| compound | symmetry | system | method | remark | result |
|---|---|---|---|---|---|
| AlN | - | diffusion of the Ca_Al-V_Al complex, charge state -4 | DFT-HSE06 | The guest and the vacancy have formal charges of one sign, so they may repel, and be kept together only by the definition | barrier to migration along the (0 0 1) plane 2.63 eV; highest transition-state energy among solute hops 0.54 eV |
| zinc-blende ZnS | - | Si hopping between interstitial positions, charge state +4 | CCSD(T) embedded in RPA+ | In r2SCAN a form with the displaced host atom further from the guest, or the host further rearranged, lies up to 0.5 eV below the lowest compact form; this method missed its lab check | 3D migration barrier 2.48 eV |
| YAlO3 | Pnma | vacancy-mediated O self-diffusion, ion charge: -2, path: the easiest | r2SCAN on a learned potential's paths | - | migration energy 0.60 eV |
| rock-salt BaO | - | vacancy-mediated Ba self-diffusion, charge state -2 | RPA+ on HSE06's orbitals | not checked against measurements | migration energy for a nearest-neighbour jump of 3.92 Å 1.45 eV |
| rutile TiO2 | - | Pd hopping between interstitial positions, charge state +2 | DFT-HSE06 | - | migration energy along [0 0 1] 0.86 eV |
| Si | - | diffusion of the Sn_Si-V_Si complex, charge state 0 | DFT-r2SCAN | In r2SCAN, at the lowest form, the triplet lies only +0.04 eV from the closed shell before it relaxes, and it has a path only in the smaller cell; this method missed its lab check | 3D migration barrier 1.58 eV |
| In2O3 | - | La migration by the interstitial mechanism, bixbyite, charge +3 | RPA+ on HSE06's orbitals | this method missed its lab check | 3D migration barrier 2.33 eV |
| LaV3O9 | P2_1/m | La hopping between interstitial positions, ion charge: 3, path: the easiest | HSE06 on a learned potential's paths | - | migration energy 2.22 eV |
| MgO | Fm-3m | B migration by the interstitial mechanism, rock-salt, charge +3 | DFT-r2SCAN | - | 3D migration barrier 2.61 eV |
| InP | - | Ru hopping between interstitial positions, charge state +1, unpaired electrons: 3 | DFT-HSE06 | The search reached its limit of time before it had tried every likely hop, so a lower path is likelier than usual | 3D migration barrier 0.58 eV |
| chalcopyrite MgSiAs2 | - | Mg hopping between interstitial positions, ion charge: 2, path: the easiest | r2SCAN on a learned potential's paths | - | migration energy 0.31 eV |
| monoclinic ZrO2 | - | Al hopping between interstitial positions, charge state +3 | DFT-r2SCAN | - | barrier to migration along the (1 0 0) plane 2.29 eV; upper bound on the 3D migration barrier 2.70 eV |
| rhombohedral LiTaO3 | - | vacancy-mediated O self-diffusion, charge state +2 | DFT-r2SCAN | not checked against measurements | migration barrier for the third-shortest hop (2.83 Å) 0.96 eV |
| AgZn2GaSe4 | I-42m | Ag migration by the interstitial mechanism, charge: 1, path: the easiest | r2SCAN on a learned potential's paths | - | migration energy 0.20 eV |
| zinc-blende BAs | - | Mg hopping between interstitial positions, charge state +2 | RPA+ on r2SCAN's orbitals | this method missed its lab check | 3D migration barrier 2.09 eV |
| CdTe | F-43m | Ti migration by the interstitial mechanism, zinc-blende, charge +1, unpaired electrons: 3 | DFT-r2SCAN | The search reached its limit of time before it had tried every likely hop, so a lower path is likelier than usual | 3D migration barrier 0.80 eV |